Calculated properties

Formula  Space group  Theory  N(EF) [per eV per atom]
Ba2BiSb2  Immm  r2SCAN+rVV10  0.43
Hf3Ru4P4  Immm  r2SCAN meta-GGA  0.41